* AcBi2O4Cl (P4/mmm): PBEsol, harmonic upper bound over lower bound of the lowest phononic bandgap from DFT-PBEsol (taken as 1 without a gap) 1.09, phonon zero-point energy (ZPE) with the PBEsol functional 42.5 meV/atom, vibrational entropy at 298 K (PBEsol) 244.0 J/(mol K), harmonic Cv(298 K) from PBEsol 175.2 J/(mol K)
* nickel lead bismuth sulfide Ni3PbBiS2 (R-3m): PBEsol, harmonic upper bound over lower bound of the lowest phononic bandgap from DFT-PBEsol (taken as 1 without a gap) 1.6, phonon zero-point energy (ZPE) with the PBEsol functional 31.3 meV/atom, vibrational entropy at 298 K (PBEsol) 256.9 J/(mol K)
* Co2P (Fm-3m): PBEsol, harmonic upper bound over lower bound of the lowest phononic bandgap from DFT-PBEsol (taken as 1 without a gap) 1.3, phonon zero-point energy (ZPE) with the PBEsol functional 53.9 meV/atom, vibrational entropy at 298 K (PBEsol) 61.8 J/(mol K) [experiment: Co2P (rhomb, Pnma): standard entropy 77.4 J/(mol K) (298 K)]
* Ir2SnSe2S (Pm), element: Sn: PBEsol, harmonic upper bound over lower bound of the lowest phononic bandgap from DFT-PBEsol (taken as 1 without a gap) 1.03, phonon zero-point energy (ZPE) with the PBEsol functional 35.2 meV/atom, vibrational entropy at 298 K (PBEsol) 184.2 J/(mol K), Sn-projected mean phonon frequency from PBEsol 154 cm-1, average force constant of the Sn atoms from DFT-PBEsol 189 N/m, DFT-PBEsol per-axis ⟨u²⟩^(1/2) of Sn at T = 0 K 0.0329 Å
* sodium calcium nickel arsenide NaCaNi4As4 (P4/nmm), element: Ni: PBEsol, harmonic upper bound over lower bound of the lowest phononic bandgap from DFT-PBEsol (taken as 1 without a gap) 1, phonon zero-point energy (ZPE) with the PBEsol functional 31.0 meV/atom, vibrational entropy at 298 K (PBEsol) 338 J/(mol K), harmonic Cv(298 K) from PBEsol 235 J/(mol K), Ni-projected mean phonon frequency from PBEsol 161 cm-1, DFT-PBEsol per-axis ⟨u²⟩^(1/2) of Ni at T = 298 K 0.110 Å
* cesium bismuth copper sulfide CsBi2CuS4 (Cmcm), element: Cu: PBEsol, harmonic upper bound over lower bound of the lowest phononic bandgap from DFT-PBEsol (taken as 1 without a gap) 1.16, phonon zero-point energy (ZPE) with the PBEsol functional 25.1 meV/atom, vibrational entropy at 298 K (PBEsol) 329.6 J/(mol K), Cu-projected mean phonon frequency from PBEsol 111 cm-1, average force constant of the Cu atoms from DFT-PBEsol 62 N/m, DFT-PBEsol per-axis ⟨u²⟩^(1/2) of Cu at T = 0 K 0.0546 Å
* half-Heusler LiMgSb (F-43m), element: Sb: PBEsol, harmonic upper bound over lower bound of the lowest phononic bandgap from DFT-PBEsol (taken as 1 without a gap) 1.54, phonon zero-point energy (ZPE) with the PBEsol functional 35.9 meV/atom, vibrational entropy at 298 K (PBEsol) 93.9 J/(mol K), Sb-projected mean phonon frequency from PBEsol 101 cm-1, average force constant of the Sb atoms from DFT-PBEsol 93 N/m, DFT-PBEsol per-axis ⟨u²⟩^(1/2) of Sb at T = 0 K 0.041 Å
* lanthanum nickel nitride La2NiN (Cmcm): PBEsol, harmonic upper bound over lower bound of the lowest phononic bandgap from DFT-PBEsol (taken as 1 without a gap) 1.07, phonon zero-point energy (ZPE) with the PBEsol functional 28.6 meV/atom, vibrational entropy at 298 K (PBEsol) 146.8 J/(mol K), harmonic Cv(298 K) from PBEsol 94.4 J/(mol K)
* lanthanum yttrium silver telluride LaYAg2Te4 (P-3m1), element: Ag: PBEsol, harmonic upper bound over lower bound of the lowest phononic bandgap from DFT-PBEsol (taken as 1 without a gap) 1, phonon zero-point energy (ZPE) with the PBEsol functional 17.2 meV/atom, vibrational entropy at 298 K (PBEsol) 379.2 J/(mol K), Ag-projected mean phonon frequency from PBEsol 61 cm-1, average force constant of the Ag atoms from DFT-PBEsol 26 N/m, DFT-PBEsol per-axis ⟨u²⟩^(1/2) of Ag at T = 0 K 0.0529 Å
* barium lutetium ruthenium germanide BaLuRu4Ge4 (P4/mmm), element: Lu: PBEsol, harmonic upper bound over lower bound of the lowest phononic bandgap from DFT-PBEsol (taken as 1 without a gap) 1, phonon zero-point energy (ZPE) with the PBEsol functional 31.5 meV/atom, vibrational entropy at 298 K (PBEsol) 344 J/(mol K), harmonic Cv(298 K) from PBEsol 233 J/(mol K), Lu-projected mean phonon frequency from PBEsol 65 cm-1, DFT-PBEsol per-axis ⟨u²⟩^(1/2) of Lu at T = 298 K 0.104 Å
* radium strontium chloride Ra2SrCl6 (Immm): PBEsol, harmonic upper bound over lower bound of the lowest phononic bandgap from DFT-PBEsol (taken as 1 without a gap) 1, phonon zero-point energy (ZPE) with the PBEsol functional 22.0 meV/atom, vibrational entropy at 298 K (PBEsol) 377.1 J/(mol K)
* cesium rubidium aluminum fluoride Cs2RbAlF6 (Fm-3m): PBEsol, harmonic upper bound over lower bound of the lowest phononic bandgap from DFT-PBEsol (taken as 1 without a gap) 1.05, phonon zero-point energy (ZPE) with the PBEsol functional 40.9 meV/atom, vibrational entropy at 298 K (PBEsol) 341 J/(mol K)